[GGA-PBEsol] TiMn2 (space group P63/mmc, hexagonal): density = 7.17 g/cc, DOS at the Fermi level = 1.36 per eV per atom
[r²SCAN+rVV10] K2CuAuCl6 (space group P21/c, monoclinic): atomic volume = 25.0 Å³/atom
[HSE] KBaI3 (space group R3c, rhombohedral): theoretical E_g (direct) = 5.14 eV
[r²SCAN] disodium oxalate (Na2C2O4) (space group Fddd, orthorhombic): density = 2.26 g/cc, energy above the lowest-energy combination of other phases = 39 meV atom⁻¹, energy of cohesion = 5.22 eV/atom